Calculated properties

r2SCAN meta-GGA predicts that LiAc2PtO6 (P21/c) has a ΔHf of -2.48 eV per atom.
r2SCAN meta-GGA gives CaYAu2 (Amm2) a ΔHf of -0.88 eV per atom.
r²SCAN+U+rVV10 gives W2MoO7 (P1) a ΔHf of -2.12 eV per atom.
r2SCAN meta-GGA gives δ-AuSn (P63/mmc) a ΔHf of -0.13 eV per atom. In experiments on AuSn (P63/mmc), the formation enthalpy is -31 kJ/mol (nickel arsenide structure).
r2SCAN meta-GGA predicts that Ca2Co12As7 (P-6) has a ΔHf of -0.30 eV per atom.
r2SCAN meta-GGA gives V4Cr3Co (Pmmm) a ΔHf of -0.03 eV per atom.
r2SCAN meta-GGA gives AgCrIrO6 (P-31c) a ΔHf of -1.03 eV per atom.
r²SCAN+rVV10 gives AgCuPtS2 (P2) a ΔHf of -0.29 eV per atom.
r2SCAN meta-GGA gives niobium(II) oxide (NbO) (Pm-3m) a ΔHf of -2.22 eV per atom. As measured, it has a formation enthalpy of -406 kJ/mol (298 K).
DFT (PBEsol) predicts that Ba2CN2BrCl (Cm) has a ΔHf of -1.59 eV per atom.
LAK predicts that PbSiAs2 (I-42d) has a ΔHf of 0.01 eV per atom.
r2SCAN meta-GGA gives TiNiAl (Amm2) a ΔHf of -0.53 eV per atom.